DFT results

[r²SCAN+U] BiNi2BP2O10 in P21/m, at 300 K: cubic anharmonicity of the forces at classical thermal amplitudes as a percentage of the harmonic term = 13, percentage contribution of four-phonon processes to the scattering of heat-carrying phonons = 8, Wigner coherence term as a percentage of total κ_L = 12
[r²SCAN+U] Cu2NiO4 in C2/c, evaluated at temperature T = 300 K: cubic anharmonicity of the forces at classical thermal amplitudes as a percentage of the harmonic term = 16, percentage contribution of four-phonon processes to the scattering of heat-carrying phonons = 9, Wigner coherence term as a percentage of total κ_L = 5